Computed values

Calculations on MgCdP<sub>4</sub> [F222] with r²SCAN yield a cell volume V of 528.0 Å³ and a number of formula units Z of 4.